Calculated properties

When triclinic intermetallic Mg4Ag2Zn2Ga (space group No. 2) is calculated with r2SCAN, the formation energy relative to the convex hull is 112 meV per atom, the cohesive energy is 2.12 eV atom⁻¹, the N(EF) is 0.23 per eV per atom, the bare Sommerfeld coefficient is 4.95 mJ/(mol K²) and the ρ is 5.24 g/cc.